PET-OMat-S (machine-learned potential) run on Ru2RhCo2Al5 [Pm] finished: conventional cell volume (10 atoms) = 128.2 Å³